DFT results

Within r2SCAN+U, Sr2FeF7 (P21/c) (at 300 K) is found to have a median free path (heat carriers) of 16 nm, a median speed (heat carriers) of 2.7 km/s and a median lifetime (heat carriers) of 4.2 ps. YZn$_2$Ge$_2$ (001) (No. 63) (film 6.0 angstroms in thickness) was studied in r²SCAN, where its work function equals 4.2 eV. Within r²SCAN, Ca$_2$ZnGa (No. 123) is found to have a states at the Fermi level per eV per atom of its element (Ca 3d) of 0.43, a states at the Fermi level per eV per atom of its element (Zn 3d) of 0.006, a states at the Fermi level per eV per atom of its element (Ga 4s) of 0.043 and a states at the Fermi level per eV per atom of its element (Ga 4p) of 0.69. Y$_4$MgAgZn$_2$ (No. 166) was studied in r²SCAN, where its unscreened plasma energy of free electrons equals 2.97 eV, its least unscreened plasma energy over polarisations equals 2.92 eV, its lowest plasmon equals 11.93 eV, its sunlight absorbed by an opaque piece equals 46 %, its daylight through a 10 nm film equals 29 % and its width of hyperbolic range equals 0.00 eV.